DFT results

## zircon GdVO4
Slack's formula on r²SCAN's elastic constants results
κ_lat at 300 K from Slack's equation: 3.26 W/(m K)
experiment: thermal conductivity = 9.9 W/(m K) (zircon, single crystal, along a, 300 K, undoped)

## BeTe in F-43m
Slack's formula on r²SCAN+rVV10's elastic constants results
κ_lat at 300 K from Slack's equation: 28.16 W/(m K)